Calculated properties

With Boltzmann equation in r2SCAN+rVV10, we obtain for ZnBeSeS (#160) (temperature: 300) a mean phonon thermal conductivity κ_ph at room temperature calculated using r2SCAN with van der Waals corrections of 30.5 W/m-K, a minimum over directions of the lattice thermal conductivity κ_l at room temperature from r2SCAN Boltzmann transport of 26.77 W/m-K, a ratio of maximum to minimum directional lattice thermal conductivity at room temperature from the Boltzmann transport equation with the r2SCAN functional of 1.21, an average relative linewidth ⟨Γ/ω⟩ at room temperature from the r2SCAN phonon Boltzmann equation of 0.62 % and a wave-like tunneling fraction of the lattice thermal conductivity at room temperature from the Boltzmann transport equation with r2SCAN of 0.28 %.